Calculated properties

When TaNbPt2SSe7 [Pm] is calculated with PBE+D3(BJ) (remark: doubtful: the cell and its end members may not have kept one structure), the energy of mixing ΔE$_{mix}$ (reference states: Ta$_2$Pt$_2$SSe$_7$ and Nb$_2$Pt$_2$SSe$_7$, both in space group Pm) is 1.873 meV atom⁻¹.